Computed values

Q: What does r²SCAN give for intermetallic Ta$_{4}$VRu$_{5}$ (P4/mmm)?
A: The unscreened Drude plasma energy is 4.83 eV, the lowest principal unscreened plasma frequency is 3.71 eV, the energy of the lowest-lying plasmon is 10.48 eV, the absorptance averaged over the solar spectrum in the opaque limit is 39 %, the light transmittance τ$_{v}$ of a 10 nm layer is 15 % and the width of the photon-energy range with hyperbolic dispersion is 0.00 eV.

Task: estimate the r²SCAN result for BaSr2LaRh (P4/mmm).
Answer: unscreened Drude plasma energy 2.23 eV, −ε$_{1}$/ε$_{2}$ at 633 nm 0.07, absorptance averaged over the solar spectrum in the opaque limit 46 %, light transmittance τ$_{v}$ of a 10 nm layer 37 % and width of the photon-energy range with hyperbolic dispersion 0.00 eV